Ir3Ge [Pm-3m, #221] by HISS -> volume per atom 14.0 Å^3/atom